Computed values

crystal	space group	theory	result
In2Zr4CN	P-3m1, trigonal	PET-OMat-S (machine-learned potential)	unit cell volume 144.7 Å³; number of atoms in the cell 8; volume per atom 18.09 Å³
δ-Al3Ni2	P-3m1, trigonal	DFT-LDA	unit cell volume (Z = 1) 65.78 Å³
HfSnSi2O8	Cmm2, orthorhombic	r2SCAN meta-GGA	unit cell volume 238.7 Å³; number of atoms in the cell 24
MoZrO5	P4/nmm, tetragonal	rev-vdW-DF2	unit cell volume (Z = 2) 202.6 Å³
Sc2Na2Sb2O	I4/mmm, tetragonal	r2SCAN meta-GGA	unit cell volume 315.6 Å³; number of formula units Z 2
K2U2HfS6	C2/m	r2SCAN+rVV10	unit cell volume (Z = 2) 600.8 Å³
calcium pentafluoroaluminate (CaAlF5)	C2221, orthorhombic	GGA-PBE	unit cell volume 364.6 Å³; number of atoms in the cell 28
AgCs3Te2	R-3c, rhombohedral	r2SCAN meta-GGA	unit cell volume (hexagonal axes, Z = 6) 1930 Å³
Zn3MgSTe3	Amm2, orthorhombic	GGA-PBEsol	unit cell volume 429.3 Å³; number of formula units Z 2
B1 hafnium nitride	-	r2SCAN meta-GGA	unit cell volume 91.82 Å³; number of formula units Z 4; volume per atom 11.48 Å³
BiHg3ClI2	Pm, monoclinic	r2SCAN meta-GGA	unit cell volume (7 atoms) 265.0 Å³
Hf3SiB4	P-6m2	r2SCAN meta-GGA	unit cell volume (8 atoms) 95.28 Å³; volume per atom 11.91 Å³